Calculated properties

A vacancy of Hf next to a vacancy of O in HfO2 in Pca21 was studied in PBE0 (remark: v_Hf–v_O(-6) may not be converged; v_Hf(-4) may not be converged; v_Hf can rearrange into a lower defect), where its Eb for V_Hf^-4 + V_O^-2 -> (V_Hf–V_O)^-6 (energy cost of separating the pair) equals -0.47 eV.